Computed values

formula	space group	system	theory	result
rutile osmium dioxide	-	+1% biaxial strain in the (001) plane	r²SCAN	lowest Γ-point phonon frequency excluding acoustic modes (imaginary reported as negative) 160.4 cm^-1
trigonal AlN2Y	P3m1	at 1.5 GPa	PET-OMAD-S (machine-learned potential)	lowest Γ-point phonon frequency excluding acoustic modes (imaginary reported as negative) 159.3 cm^-1; isotropic average of the lattice thermal conductivity tensor at 300 K 18.84 W/m-K; κph(300 K) perpendicular to the c axis 20.84 W/m-K; c-axis component of the lattice thermal conductivity tensor at 300 K 14.83 W/m-K; κl,avg (300 K, no isotope scattering) 18.84 W/m-K
ZrSiC2	R3m	-	PET-OMat-S (machine-learned potential)	lowest Γ-point phonon frequency excluding acoustic modes (imaginary reported as negative) 137.8 cm^-1
trigonal AuCuPd2	P3m1	-	PBEsol	lowest Γ-point phonon frequency excluding acoustic modes (imaginary reported as negative) 55.65 cm^-1; phonon-limited basal-plane resistivity at 300 K 5.548 μΩ cm; c-axis ρe-ph at 300 K 6.966 μΩ cm; e-ph coupling constant 0.172; conduction-electron mean free path at 300 K 18.16 nm